Computed values

Ba$_{2}$MgB$_{2}$O$_{6}$ (space group R$\bar{3}$m) by DFT (r2SCAN) -> volume of the conventional unit cell (hexagonal axes) 410.8 Å³, number of atoms in the cell 33
ErAu2 (space group I4/mmm) by vdW-DF3-opt2 -> conventional cell volume (Z = 2) 120.7 Å³, volume per atom 20.12 Å³